Task: estimate the DFT (PBEsol) result for Ag2MnPbS4 (I-42m).
Answer: volume of the unit cell 365.1 Å³ and number of formula units Z 2

Task: estimate the r2SCAN+rVV10 result for BaPd2In2 (P4/nmm).
Answer: volume of the unit cell (Z = 2) 243.6 Å³ and volume per atom 24.36 Å³

Task: estimate the DFT (r2SCAN) result for LiScC (F-43m).
Answer: volume of the unit cell (12 atoms) 150.4 Å³

Task: estimate the MACE-MPA-0 (machine-learned potential) result for KInSi2O6 (C2/c).
Answer: volume of the unit cell (Z = 4) 512.7 Å³ and volume per atom 12.82 Å³

Task: estimate the DFT (r2SCAN) result for Ti3MoIr2 (P4/mmm).
Answer: volume of the unit cell (6 atoms) 90.48 Å³

Q: What does hybrid DFT (HSE06) give for Cu2AgZn (Pm)?
A: The volume of the unit cell (4 atoms) is 56.18 Å³.

Task: estimate the DFT (PBEsol) result for Ag3Zn (Pm-3m).
Answer: volume of the unit cell 63.98 Å³ and number of atoms in the cell 4

Q: What does DFT (PBEsol) give for CaLaIrNi (Amm2)?
A: The volume of the unit cell (8 atoms) is 176.6 Å³.

Q: What does HSEsol+SOC give for ZrIrCu (Cmcm)?
A: The volume of the unit cell (12 atoms) is 191.5 Å³ and the volume per atom is 15.96 Å³.

Q: What does revPBE+D3 give for B2 RuAl (Pm-3m)?
A: The volume of the unit cell is 25.88 Å³ and the number of atoms in the cell is 2.

Task: estimate the optB86b-vdW result for ThNF (R-3m).
Answer: volume of the unit cell (hexagonal axes, Z = 6) 281.7 Å³

Task: estimate the DFT (r2SCAN) result for In2GaAlP4 (Cm).
Answer: volume of the unit cell 366.6 Å³ and number of formula units Z 2

Q: What does PBE+D3(BJ) give for zinc-blende AlP (F-43m)?
A: The volume of the unit cell is 162.1 Å³ and the number of atoms in the cell is 8.

Task: estimate the DFT-LDA result for Re2WO9 (P-3m1) (remark: doubtful).
Answer: volume of the unit cell (12 atoms) 159.9 Å³

Task: estimate the DFT (r2SCAN) result for Cu4SnPb7 (P-43m).
Answer: volume of the unit cell (12 atoms) 297.2 Å³

Task: estimate the PET-OMAD-S (machine-learned potential) result for Ge3C (P-3m1).
Answer: volume of the unit cell (Z = 2) 135.4 Å³